Calculated properties

In4SnSb2Se [C2] was studied in DFT-r2SCAN, where its energy relative to the ordered I-42m structure equals 8.299 meV/atom.